According to PBEsol+DMFT, CrPt2 (Immm) (remark: not the ground state) has an electronic specific heat coefficient C_el/T of 13.458 mJ/(mol K²).
According to PBEsol+DMFT, MnCo7 (Fm-3m) (at 9 GPa) has an electronic specific heat coefficient C_el/T of 82.08 mJ/(mol K²).
At the PBEsol+DMFT level, Mg3Nb2 (R-3m) shows an electronic specific heat coefficient C_el/T of 10.985 mJ/(mol K²).
According to PBEsol+DMFT, Y3FeSb (Pm-3m) has an electronic specific heat coefficient C_el/T of 13.995 mJ/(mol K²).
At the PBEsol+DMFT level, Y3RuAl3Si2 (P-62m) shows an electronic specific heat coefficient C_el/T of 8.388 mJ/(mol K²).
At the PBEsol+DMFT level, Sc2Co3Ir3B4 (P6/mmm) (1 + 1 superlattice) shows an electronic specific heat coefficient C_el/T of 28.16 mJ/(mol K²).
According to PBEsol+DMFT, OsCoSn4 (I422) has an electronic specific heat coefficient C_el/T of 9.240 mJ/(mol K²).
According to PBEsol+DMFT, Ti2TaW5 (C2/m) has an electronic specific heat coefficient C_el/T of 19.344 mJ/(mol K²).
According to PBEsol+DMFT, SnFe3Ge2 (P6/mmm) (-0.5% [11-20] uniaxial strain) has an electronic specific heat coefficient C_el/T of 138.42 mJ/(mol K²).
According to PBEsol+DMFT, a CoNi2InSb(11-20) slab (P-6m2) (thickness t = 4.1 Å) has an electronic specific heat coefficient C_el/T of 19.085 mJ/(mol K²).
At the PBEsol+DMFT level, Ni3PtCu3 (R3m) shows an electronic specific heat coefficient C_el/T of 49.763 mJ/(mol K²).
According to PBEsol+DMFT, MnSTe (F-43m) (lattice parameters set to ReSTe values) has an electronic specific heat coefficient C_el/T of 1.461 mJ/(mol K²).
According to PBEsol+DMFT, LaPd2In (R-3m) has an electronic specific heat coefficient C_el/T of 5.152 mJ/(mol K²).
According to PBEsol+DMFT, VRhCo4 (F-43m) has an electronic specific heat coefficient C_el/T of 78.66 mJ/(mol K²).
According to PBEsol+DMFT, Ni5IrGe3 (Amm2) has an electronic specific heat coefficient C_el/T of 7.794 mJ/(mol K²).
According to PBEsol+DMFT, V11Co (Immm) (+1.2% [001] uniaxial strain) has an electronic specific heat coefficient C_el/T of 44.26 mJ/(mol K²).